First-principles data

formula; space group; system; method; result
Cr3IrB3; Cmcm, orthorhombic; -; DFT (r2SCAN); "N(E_F) including spin-orbit coupling 0.35 per eV per atom; E_coh (SOC) 5.35 eV per atom"
BaY2F8; C2/m, monoclinic; T = 600 K; DFT (r2SCAN); "median heat-carrier MFP 3.6 nm; median group velocity of heat-carrying phonons 2.5 km/s; median heat-carrier lifetime 1.5 ps"